Computed values

stannite Cu2HgGeTe4, temperature: 900, bands: hse06 by Boltzmann transport at a constant relaxation time (r2SCAN's bands fitted to HSE06's, with spin-orbit coupling) -> thermopower of the undoped material at 900 K -106 uV/K